First-principles data

crystal, symmetry, method, remark, result
CaMo2O7, "P21, No. 4", r²SCAN, -, relative change in cell parameter a (%) for a relative volume change of 1% 0.24; percent change in lattice parameter b per 1% change in volume 0.43; percent c-axis strain at 1% volumetric strain 0.38
NiSb2O4, "P42/mbc, No. 135", r²SCAN+U, -, relative change in cell parameter a (%) for a relative volume change of 1% 0.39; percent c-axis strain at 1% volumetric strain 0.23
Co4Ga3Al, P4/mmm, r²SCAN, -, relative change in cell parameter a (%) for a relative volume change of 1% 0.36; percent c-axis strain at 1% volumetric strain 0.27
GaSe, "P-6m2, No. 187", r²SCAN+rVV10, -, relative change in cell parameter a (%) for a relative volume change of 1% 0.14; percent c-axis strain at 1% volumetric strain 0.71
Ba3Pt2ZrO9, P63/mmc, r²SCAN, -, relative change in cell parameter a (%) for a relative volume change of 1% 0.36; percent c-axis strain at 1% volumetric strain 0.28
HoCo3B2, "P6/mmm, No. 191", r²SCAN, -, relative change in cell parameter a (%) for a relative volume change of 1% 0.32; percent c-axis strain at 1% volumetric strain 0.36
Hf5CuSb3, "P63/mcm, No. 193", r²SCAN, -, relative change in cell parameter a (%) for a relative volume change of 1% 0.34; percent c-axis strain at 1% volumetric strain 0.33
CeScSb, "I4/mmm, No. 139", r²SCAN+rVV10, -, relative change in cell parameter a (%) for a relative volume change of 1% 0.36; percent c-axis strain at 1% volumetric strain 0.29
Zn2SiO4, "I-42d, No. 122", r²SCAN, -, relative change in cell parameter a (%) for a relative volume change of 1% 0.34; percent c-axis strain at 1% volumetric strain 0.31
Sr2GeO4, "P21/c, No. 14", r²SCAN, -, relative change in cell parameter a (%) for a relative volume change of 1% 0.37; percent change in lattice parameter b per 1% change in volume 0.28; percent c-axis strain at 1% volumetric strain 0.36
Ba10Bi4O3, "I4/mmm, No. 139", r²SCAN+rVV10, -, relative change in cell parameter a (%) for a relative volume change of 1% 0.30; percent c-axis strain at 1% volumetric strain 0.40
CsScCl3, "P63/mmc, No. 194", r²SCAN+rVV10, "In frozen waves, with the same functional and other k-points, the mode nearest to the one at 273 cm⁻¹ lies at 291, so that frequency is doubtful", relative change in cell parameter a (%) for a relative volume change of 1% 0.41; percent c-axis strain at 1% volumetric strain 0.18
SnNbS2, P63/mmc, r²SCAN, -, relative change in cell parameter a (%) for a relative volume change of 1% 0.33; percent c-axis strain at 1% volumetric strain 0.34
YCo2Ge2, I4/mmm, r²SCAN, -, relative change in cell parameter a (%) for a relative volume change of 1% 0.36; percent c-axis strain at 1% volumetric strain 0.28
monoclinic MnSb2S4, C2/m, r²SCAN+rVV10, -, relative change in cell parameter a (%) for a relative volume change of 1% 0.19; percent change in lattice parameter b per 1% change in volume 0.05; percent c-axis strain at 1% volumetric strain 0.65
Bi6VO12, R-3, r²SCAN, -, relative change in cell parameter a (%) for a relative volume change of 1% 0.37; percent c-axis strain at 1% volumetric strain 0.26